Calculated properties

Nb3Ru (No. 63) / r2SCAN / energy of formation -0.2 eV per atom